Calculated properties

PtCuS₂ in P4₂/m by r2SCAN+rVV10 → crystallographic density Dx 8.01 g/cm³, energy relative to competing phases 75 meV per atom, cohesive energy 4.43 eV atom⁻¹, DOS(EF) 0.49 per eV per atom
glassy hafnium lanthanum oxide (Hf₀.₈₆La₀.₁₄O₁.₉₃) by r2SCAN+rVV10 (remark: a learned potential made the glass) → mass density ρm 8.98 g/cm³
AlSi₂Bi in P1 by r2SCAN+rVV10 → crystallographic density Dx 5.28 g/cm³, energy relative to competing phases 65 meV per atom, cohesive energy 3.92 eV atom⁻¹, DOS(EF) 0.19 per eV per atom
ZnP₄ in P4₁2₁2 by r2SCAN+rVV10 → crystallographic density Dx 3.47 g/cm³, energy relative to competing phases 36 meV per atom, cohesive energy 3.32 eV atom⁻¹